DFT results

A F_S center in BS₂ (space group P2₁/c) (4e site at (0.39, 0.74, 0.78), most favorable growth conditions for the defect) was studied in r2SCAN+rVV10 with HSE06 band edges, where its formation energy with Fermi level in mid gap equals 1.47 eV.

BaLa2Rh9 (space group R-3m) was studied in r2SCAN, where its unscreened plasma energy of free electrons equals 3.45 eV, its least unscreened plasma energy over polarisations equals 2.90 eV, its lowest plasmon equals 10.42 eV, its plasmonic quality −ε1/ε2 at 633 nm equals 0.36, its sunlight absorbed by an opaque piece equals 35 % and its daylight through a 10 nm film equals 19 %.

Within r2SCAN+rVV10, TiGeSe₆ (space group C2/m) is found to have a field gradient Vzz (Ti) of -2.71 ×10²¹ V/m², a field gradient's asymmetry (Ti) of 0.16, a quadrupole coupling size (Ti) of 16.2 MHz, a highest NQR line (Ti) of 3.46 MHz, a field gradient Vzz (Ge) of -12.7 ×10²¹ V/m² and a field gradient's asymmetry (Ge) of 0.28.

Electrons in CuAu-ordered GaAlAs2 (space group P-4m2) was studied in HSE06 + SOC, where its Seebeck coefficient at 600 K (doping 1e+18 per cm³) equals -468 μV/K, its Seebeck coefficient at 600 K (doping 1e+19 per cm³) equals -280 μV/K, its Seebeck coefficient at 600 K (doping 1e+20 per cm³) equals -145 μV/K and its Seebeck coefficient at 600 K (doping 1e+21 per cm³) equals -73 μV/K.

Within r2SCAN, Sm₃Si₆N₁₁ (space group P4bm) is found to have a bulk modulus of 159 GPa.

NiPtGeO₆ (space group P3̄1c) was studied in r2SCAN+U, where its plasma frequency equals 1.70 eV, its rms Fermi velocity equals 2.05 ×10⁵ m/s, its resistivity times mean free path equals 37.5 ×10⁻¹⁶ Ω m², its lowest plasma frequency equals 1.51 eV, its highest plasma frequency equals 2.04 eV and its resistivity times mean free path along best axis equals 25.7 ×10⁻¹⁶ Ω m².

Ca₆RhPt (space group Amm2) was studied in r2SCAN+rVV10, where its interband ε2 (0.5 eV) equals 57, its interband ε2 (0.75 eV) equals 39, its interband ε2 (1 eV) equals 29, its interband ε2 (1.25 eV) equals 25, its interband ε2 (1.5 eV) equals 15 and its interband ε2 (2 eV) equals 9.3.

Within PBEsol, Sr₂RuH₆ (space group Fm3̄m) (+3% (001) biaxial strain) is found to have a lowest optical phonon at the zone centre (negative if imaginary) of 120.9 cm⁻¹, a mean electronic relative permittivity of 4.391, a long-wavelength refractive index (mean over directions) of 2.095 and a birefringence (extraordinary less ordinary index) of -0.011.

Within a dielectric-dependent hybrid + SOC, KTaO3/CaSnO3 on SrTiO3(001) (remark: this method failed a lab check: barrier for electrons) is found to have an electron barrier from the first layer into the second of 0.809 eV.

Within r2SCAN, HfTi₃Fe₂ (space group P4/mmm) is found to have a site moments (Fe) of 1.55 μB.

Within PBEsol, Sc₈C₅F₃ (space group P4̄m2) is found to have a density of 3.99 g/cm³, an energy above competing phases of 48 meV/atom and a states at Fermi level of 0.20 per eV per atom.

YSH (space group P6̄m2) (-1.6% (112̄0) biaxial strain) was studied in PBEsol on HSE06 bands + SOC, where its electron mobility at 300 K (mean over directions) equals 310.8 cm²/(V s), its electron mobility at 300 K (in the strained plane, on average) equals 287.5 cm²/(V s), its electron mobility at 300 K (normal to the strained plane) equals 357.5 cm²/(V s), its hole mobility at 300 K (mean over directions) equals 395.3 cm²/(V s), its hole mobility at 300 K (in the strained plane, on average) equals 335.8 cm²/(V s) and its hole mobility at 300 K (normal to the strained plane) equals 514.3 cm²/(V s).

Within r2SCAN, RbScO₂ (space group P6₃/mmc) is found to have a formation energy of -2.9 eV/atom.

A Ga_Si center in MgSi₂B₁₂ (space group Pnma) (on the 4c site with fractional coordinates (0.08, 0.25, 0.87)) was studied in HSE06, where its transition level above valence band (+1/0) equals 0.44 eV, its transition level below conduction band (+1/0) equals 2.20 eV, its transition level above valence band (0/-1) equals 1.03 eV and its transition level below conduction band (0/-1) equals 1.61 eV.

Zn₂InAsO₆ (space group C2/c) was studied in r2SCAN, where its quadrupole coupling size (In) equals 199 MHz, its highest NQR line (In) equals 33.1 MHz, its field gradient Vzz (As) equals -5.33 ×10²¹ V/m², its field gradient's asymmetry (As) equals 0.69, its quadrupole coupling size (As) equals 40.1 MHz and its highest NQR line (As) equals 21.6 MHz.

VMnCoGa (space group P4̄3m) was studied in r2SCAN, where its plasma frequency equals 1.83 eV, its rms Fermi velocity equals 1.74 ×10⁵ m/s, its resistivity times mean free path equals 30.9 ×10⁻¹⁶ Ω m² and its spin polarisation of current equals 2 %.